lanthanum cobalt tin oxide La₂CoSnO₆ in C2/m
functional: r2SCAN+U
elastic stiffness constant C44: 51.5 GPa
elastic stiffness constant C55: 61.9 GPa
elastic stiffness constant C66: 41.7 GPa
elastic stiffness constant C15: -28.3 GPa
elastic stiffness constant C25: -9.1 GPa
elastic stiffness constant C35: -25.6 GPa

Te₅Se₃O₁₈ in R3
functional: r2SCAN+D3(BJ)
reciprocal of the direction-averaged inverse hole effective mass: 4.315 m_e
highest Gamma-point phonon wavenumber of the calculated cell: 825.7 1/cm
E_mix (ref. Te₄O₉ and Se₄O₉, both R3̄): -29.04 meV atom⁻¹

Al₂Ge₂O₇ in C2/c, Ga_Ge, in the growth regime where the defect forms most readily
functional: r2SCAN with HSE06 band edges
ΔEf(q = +1) with the Fermi energy at the VBM: 1.59 eV
ΔEf(q = 0) with the Fermi energy at the VBM: 2.09 eV
ΔEf(q = -1) with the Fermi energy at the VBM: 3.75 eV

CmFeAsO in P4/nmm
functional: r²SCAN
E_above_hull: 0.0 meV atom⁻¹
crystal binding energy relative to isolated atoms: 5.41 eV/atom
theoretical density: 9.62 g/cc
total magnetic moment: 0.00 μB per formula unit
heat of formation with spin-orbit effects included: -1.856 eV/atom

intermetallic IrRhNi₂Al₄ (110) in P4/mmm, 6.2-Å-thick slab
functional: r²SCAN
calculated bandgap energy: 0.00 eV

ThK₂Br₄Cl₂ in C2/m
functional: r2SCAN+rVV10
E_above_hull: 37 meV atom⁻¹
crystal binding energy relative to isolated atoms: 3.99 eV/atom
theoretical density: 3.79 g/cc
heat of formation with spin-orbit effects included: -2.132 eV/atom

potassium gallium bromide KGaBr₆ in P1
functional: PBEsol
remark: without LO-TO splitting
ω_max(Γ): 275 1/cm

vanadium molybdenum oxide VMoO₅ in Cm
functional: HSE06
high-frequency relative permittivity: 5.23
refractive index: 2.29
double refraction: 0.363
normal-incidence reflectance below the band gap: 0.153
electronic part of the polarisability (αel): 11.9 Å³ per formula unit

intermetallic CaAu₂Ga₂ in I4/mmm
functional: r²SCAN
Au 5d orbital occupancy per atom: 9.6
DOS-weighted average of E − EF over occupied Au 5d states: -5.04 eV
Ga 4s orbital occupancy per atom: 1.3
DOS-weighted average of E − EF over occupied Ga 4s states: -6.73 eV
Ga 4p orbital occupancy per atom: 2.7
DOS-weighted average of E − EF over occupied Ga 4p states: -3.19 eV

intermetallic Ti₆CoGa₂ in P6̄2m
functional: r²SCAN
Ti-3d N(EF) per eV per Ti atom: 1.21
Co-3d N(EF) per eV per Co atom: 0.63
Ga-4s N(EF) per eV per Ga atom: 0.015
Ga-4p N(EF) per eV per Ga atom: 0.22

intermetallic Ta₂WMo in P4/mmm
functional: PET-OMAD-S (machine-learned potential)
lowest q = 0 optical phonon frequency ν_opt (minus sign if imaginary): 102.6 1/cm

CaSc4S6 in Cmcm
functional: r²SCAN
Drude plasma energy ħΩ_p: 2.69 eV
Fermi-surface rms average of vF: 3.76 ×10⁵ m/s
ρ0 × λ: 27.6 ×10⁻¹⁶ Ω m²
minimum unscreened plasma frequency: 0.66 eV
maximum plasma frequency: 3.53 eV
product of resistivity and electron mean free path along the most favourable axis: 16.9 ×10⁻¹⁶ Ω m²

intermetallic V₁₄FeRu in P4/mmm
functional: r²SCAN
Drude plasma energy ħΩ_p: 5.75 eV
Fermi-surface rms average of vF: 3.64 ×10⁵ m/s
ρ0 × λ: 5.87 ×10⁻¹⁶ Ω m²
minimum unscreened plasma frequency: 5.73 eV
maximum plasma frequency: 5.78 eV
product of resistivity and electron mean free path along the most favourable axis: 5.74 ×10⁻¹⁶ Ω m²

TiNb2B6 in P6/mmm
functional: r²SCAN
imaginary part of the interband dielectric function at 3 eV: 11
imaginary part of the interband dielectric function at 5 eV: 10

BiAgP₂S₆ (101) in P1̄, terminated by AgS₂ over Bi, from the bulk band edges
functional: r2SCAN+rVV10
surface IP: 5.96 eV

Tl2MgVF6 in Fm-3m
functional: r2SCAN+U
magnitude of ms(V) with SOC: 2.30 μB
total spin magnetic moment with spin-orbit coupling: 3.00 μB per formula unit

yttrium oxide YO in P6₃/mmc
functional: optB86b-vdW
remark: doubtful
average Fermi velocity: 3.638 10⁵ m/s

ErN₃O₉ in P2₁/c
functional: HSE06
remark: 4f levels left out
calculated lowest direct bandgap: 5.35 eV

intermetallic Mg₁₁Rh₄In₉ in Cmmm
functional: r²SCAN
ρ × λ (worst axis): 25.1 ×10⁻¹⁶ Ω m²

zinc aluminum telluride Zn₂AlTe₄ in P4̄2m
functional: r2SCAN+rVV10
Zn-3d N(EF) per eV per Zn atom: 0.040
Al-3p N(EF) per eV per Al atom: 0.048
Te-5s N(EF) per eV per Te atom: 0.015
Te-5p N(EF) per eV per Te atom: 1.18

C₁₁H₁₆N₂O₆Zn in P1, conduction electrons
functional: HSE06 + SOC
remark: The electrons are so heavy that they may hop rather than move in bands, which the calculation assumes
thermopower at room temperature for a doping level of 1e+18 cm⁻³: -729 μV/K
thermopower at room temperature for a doping level of 1e+19 cm⁻³: -530 μV/K
thermopower at room temperature for a doping level of 1e+20 cm⁻³: -332 μV/K
thermopower at room temperature for a doping level of 1e+21 cm⁻³: -129 μV/K

CuBaSF in P4/nmm, O_F
functional: HSE06
(0/−) thermodynamic transition level above the valence band edge: 0.12 eV
(0/−) thermodynamic transition level below the conduction band edge: 2.64 eV

intermetallic MgHf₂Zr in P4/mmm
functional: r²SCAN
cell volume per atom: 22.5 A^3/atom

tetragonal NbYO₄, (001) plane strained biaxially by +2%, remaining dimensions unchanged
functional: PBEsol
median ħω of optical transitions: 7.748 eV
strain energy: 10.21 meV atom⁻¹
average in-plane stress (tensile positive): 6.836 GPa